Calculated properties

With r²SCAN, we obtain for Sr7Cu44As23 in Fm-3m (remark: metallic, and in good metals electrons carry most of the heat) a bulk over shear modulus of 2.74, a longitudinal sound speed of 4.40 km/s, a transverse sound speed of 2.18 km/s, a mean sound speed of 2.45 km/s, a Debye temperature of 291 K and a minimum lattice thermal conductivity of 0.78 W/(m K).